Calculated properties

crystal; symmetry; functional; result
Cu10Zn; C2/m; r2SCAN meta-GGA; "E above hull 2 meV atom⁻¹; atomisation energy per atom 3.70 eV per atom; N(E_F) 0.28 per eV per atom; band-structure Sommerfeld coefficient γ_band 7.4 mJ/(mol K²); volumetric mass density 9.11 g/cm3"
Co2AuAl3; P4/mmm, tetragonal; r2SCAN meta-GGA; "E above hull 51 meV atom⁻¹; atomisation energy per atom 4.39 eV per atom; N(E_F) 0.25 per eV per atom; band-structure Sommerfeld coefficient γ_band 3.48 mJ/(mol K²); volumetric mass density 8.43 g/cm3; E_form (SOC) -0.452 eV per atom"
Ni5AlTe2; I4/mmm, tetragonal; r2SCAN+rVV10; "E above hull 0.0 meV atom⁻¹; atomisation energy per atom 4.51 eV per atom; N(E_F) 0.36 per eV per atom; band-structure Sommerfeld coefficient γ_band 6.80 mJ/(mol K²); volumetric mass density 7.44 g/cm3; E_form (SOC) -0.341 eV per atom"
Sr2NiCu3Si2; P3m1, trigonal; r2SCAN meta-GGA; "E above hull 6 meV atom⁻¹; atomisation energy per atom 4.02 eV per atom; N(E_F) 0.39 per eV per atom; band-structure Sommerfeld coefficient γ_band 7.44 mJ/(mol K²); volumetric mass density 5.20 g/cm3"
Fe2Co3Al; Cmmm, orthorhombic; r2SCAN meta-GGA; "E above hull 16 meV atom⁻¹; atomisation energy per atom 4.84 eV per atom; N(E_F) 0.17 per eV per atom; band-structure Sommerfeld coefficient γ_band 2.46 mJ/(mol K²); volumetric mass density 7.64 g/cm3"
Ca2NiIn2; C2/m; r2SCAN meta-GGA; "E above hull 61 meV atom⁻¹; atomisation energy per atom 3.13 eV per atom; N(E_F) 0.60 per eV per atom; band-structure Sommerfeld coefficient γ_band 7.10 mJ/(mol K²); volumetric mass density 4.87 g/cm3"
Y4Mg3Cu; P4/mmm, tetragonal; r2SCAN meta-GGA; "E above hull 23 meV atom⁻¹; atomisation energy per atom 3.31 eV per atom; N(E_F) 0.73 per eV per atom; band-structure Sommerfeld coefficient γ_band 13.84 mJ/(mol K²); volumetric mass density 3.95 g/cm3"
NiTa8Se8; Pnma, orthorhombic; r2SCAN meta-GGA; "E above hull 0.0 meV atom⁻¹; atomisation energy per atom 5.96 eV per atom; N(E_F) 0.47 per eV per atom; band-structure Sommerfeld coefficient γ_band 18.7 mJ/(mol K²); volumetric mass density 10.6 g/cm3; E_form (SOC) -0.750 eV per atom"
Mg2Ir5SnB2; P4/mbm; r2SCAN meta-GGA; "E above hull 0.0 meV atom⁻¹; atomisation energy per atom 5.95 eV per atom; N(E_F) 0.13 per eV per atom; band-structure Sommerfeld coefficient γ_band 3.0 mJ/(mol K²); volumetric mass density 13.92 g/cm3; E_form (SOC) -0.455 eV per atom"
Y3Sc4Rh4; Immm, orthorhombic; r2SCAN meta-GGA; "E above hull 73 meV atom⁻¹; atomisation energy per atom 5.28 eV per atom; N(E_F) 0.67 per eV per atom; band-structure Sommerfeld coefficient γ_band 17.4 mJ/(mol K²); volumetric mass density 6.05 g/cm3"
CaAuZnGa2; Imm2, orthorhombic; r2SCAN meta-GGA; "E above hull 4 meV atom⁻¹; atomisation energy per atom 3.06 eV per atom; N(E_F) 0.36 per eV per atom; band-structure Sommerfeld coefficient γ_band 4.25 mJ/(mol K²); volumetric mass density 7.50 g/cm3; E_form (SOC) -0.540 eV per atom"
Y8GaSe4S3; R-3m, rhombohedral; r2SCAN meta-GGA; "E above hull 7 meV atom⁻¹; atomisation energy per atom 5.41 eV per atom; N(E_F) 0.26 per eV per atom; band-structure Sommerfeld coefficient γ_band 9.6 mJ/(mol K²); volumetric mass density 5.33 g/cm3"
IrPd2In4; I4/mmm, tetragonal; r2SCAN meta-GGA; "E above hull 89 meV atom⁻¹; atomisation energy per atom 3.93 eV per atom; N(E_F) 0.58 per eV per atom; band-structure Sommerfeld coefficient γ_band 9.52 mJ/(mol K²); volumetric mass density 10.69 g/cm3; E_form (SOC) -0.366 eV per atom"
ZrFeAl5; P4/mmm, tetragonal; r2SCAN meta-GGA; "E above hull 21 meV atom⁻¹; atomisation energy per atom 4.44 eV per atom; N(E_F) 0.41 per eV per atom; band-structure Sommerfeld coefficient γ_band 6.72 mJ/(mol K²); volumetric mass density 4.13 g/cm3"
Ba2Pd4CuSn3; P-4m2; r2SCAN meta-GGA; "E above hull 59 meV atom⁻¹; atomisation energy per atom 4.03 eV per atom; N(E_F) 0.51 per eV per atom; band-structure Sommerfeld coefficient γ_band 12.1 mJ/(mol K²); volumetric mass density 7.91 g/cm3; E_form (SOC) -0.616 eV per atom"
Y3Mg2Zn; P4/mmm, tetragonal; r2SCAN meta-GGA; "E above hull 6 meV atom⁻¹; atomisation energy per atom 3.07 eV per atom; N(E_F) 0.81 per eV per atom; band-structure Sommerfeld coefficient γ_band 11.46 mJ/(mol K²); volumetric mass density 4.06 g/cm3"
Ca3PdPt8; R-3m, rhombohedral; r2SCAN meta-GGA; "E above hull 38 meV atom⁻¹; atomisation energy per atom 5.43 eV per atom; N(E_F) 0.61 per eV per atom; band-structure Sommerfeld coefficient γ_band 17.3 mJ/(mol K²); volumetric mass density 13.47 g/cm3; E_form (SOC) -0.762 eV per atom"
TiRhCuZn; F-43m; r2SCAN meta-GGA; "E above hull 93 meV atom⁻¹; atomisation energy per atom 4.30 eV per atom; N(E_F) 0.82 per eV per atom; band-structure Sommerfeld coefficient γ_band 7.72 mJ/(mol K²); volumetric mass density 8.51 g/cm3"
CuInGa3; P21/m, monoclinic; r2SCAN meta-GGA; "E above hull 80 meV atom⁻¹; atomisation energy per atom 2.94 eV per atom; N(E_F) 0.32 per eV per atom; band-structure Sommerfeld coefficient γ_band 3.75 mJ/(mol K²); volumetric mass density 7.24 g/cm3"
La6Co3Ge; P21/m, monoclinic; r2SCAN meta-GGA; "E above hull 154 meV atom⁻¹; atomisation energy per atom 4.29 eV per atom; N(E_F) 0.54 per eV per atom; band-structure Sommerfeld coefficient γ_band 12.8 mJ/(mol K²); volumetric mass density 6.60 g/cm3"
Fe4Pd5; P63/mcm; r2SCAN meta-GGA; "E above hull 75 meV atom⁻¹; atomisation energy per atom 4.41 eV per atom; N(E_F) 0.69 per eV per atom; band-structure Sommerfeld coefficient γ_band 14.58 mJ/(mol K²); volumetric mass density 9.88 g/cm3"
Na3MnV2Se6; C2/m, monoclinic; r2SCAN meta-GGA; "E above hull 1 meV atom⁻¹; atomisation energy per atom 3.69 eV per atom; N(E_F) 0.27 per eV per atom; band-structure Sommerfeld coefficient γ_band 7.6 mJ/(mol K²); volumetric mass density 4.61 g/cm3"
La2Y3Rh2; C2/m, monoclinic; r2SCAN meta-GGA; "E above hull 15 meV atom⁻¹; atomisation energy per atom 5.00 eV per atom; N(E_F) 0.90 per eV per atom; band-structure Sommerfeld coefficient γ_band 14.91 mJ/(mol K²); volumetric mass density 6.30 g/cm3"
VAl; Pmma, orthorhombic; r2SCAN meta-GGA; "E above hull 79 meV atom⁻¹; atomisation energy per atom 4.40 eV per atom; N(E_F) 0.61 per eV per atom; band-structure Sommerfeld coefficient γ_band 2.86 mJ/(mol K²); volumetric mass density 4.51 g/cm3"